formula & theory & first level above the valence edge [eV] & last level's depth under the conduction edge [eV] & log10 of the dark current [A/cm²] \\
\hline
O–Ge pair in 2 µm thick Si doped to 1.2 × 10¹⁵ cm⁻³ & VASP (PBE, one k-point) & 0.694 & 0.461 & -16.0 \\